PET-OMAD-S (machine-learned potential) gives ordered Ge0.75Sn0.25O2 in No. 10 a lowest optical phonon at the zone centre (negative if imaginary) of 130.8 cm⁻¹, a mean linear thermal expansion coefficient at 300 K of 5.504 10⁻⁶/K, a mean Grüneisen parameter at 300 K of 1.187, a heat capacity at constant pressure at 300 K of 53.97 J/(mol K) and an entropy at 298.15 K of 47.67 J/(mol K). PBEsol+DMFT gives Pd2AgSn2(10-10) in No. 164 (3.9 Å film) an electronic heat capacity coefficient γ of 5.565 mJ/(mol K²). r2SCAN+rVV10 gives Ag2HgSnTe2Se2 in No. 5 a vibrational entropy (50 K) of 99.2 J/(mol K), a vibrational entropy (100 K) of 192.8 J/(mol K), a vibrational entropy (200 K) of 314.4 J/(mol K), a vibrational entropy (298 K) of 391.2 J/(mol K), a vibrational entropy (600 K) of 528.0 J/(mol K) and a vibrational entropy (1000 K) of 629.6 J/(mol K). PET-OMAD-S (machine-learned potential) predicts that thallium indium sulfide (TlInS2) in No. 160 has a lowest optical phonon at the zone centre (negative if imaginary) of 46.79 cm⁻¹, a mean linear thermal expansion coefficient at 300 K of 20.99 10⁻⁶/K, a thermal expansion coefficient across the c axis at 300 K of 8.945 10⁻⁶/K, a thermal expansion coefficient along the c axis at 300 K of 45.08 10⁻⁶/K, a mean Grüneisen parameter at 300 K of 1.914 and a heat capacity at constant pressure at 300 K of 98.36 J/(mol K). r²SCAN predicts that Sc2Ru5SiB2 in No. 127 has an energy above hull of 0.0 meV/atom, a cohesive energy of 6.37 eV/atom, a states at Fermi level of 0.75 per eV per atom, an unenhanced Sommerfeld coefficient of 17.7 mJ/(mol K²) and a density of 8.39 g/cm³. r²SCAN predicts that Rh3Cu in No. 123 has a lowest optical phonon at the zone centre (negative if imaginary) of 129.8 cm⁻¹, a mean linear thermal expansion coefficient at 300 K of 9.191 10⁻⁶/K, a mean Grüneisen parameter at 300 K of 2.179, a heat capacity at constant pressure at 300 K of 98.60 J/(mol K) and an entropy at 298.15 K of 127.20 J/(mol K). r²SCAN gives LaZn11Ge in No. 12 an energy above hull of 96 meV/atom, a cohesive energy of 2.01 eV/atom, a states at Fermi level of 0.28 per eV per atom, an unenhanced Sommerfeld coefficient of 8.5 mJ/(mol K²) and a density of 7.36 g/cm³. r²SCAN gives Hf3FeZn2 in Cmmm an energy above hull of 31 meV/atom, a cohesive energy of 4.66 eV/atom, a states at Fermi level of 0.53 per eV per atom, an unenhanced Sommerfeld coefficient of 7.56 mJ/(mol K²), a density of 11.64 g/cm³ and a formation energy with spin-orbit coupling of -0.210 eV/atom.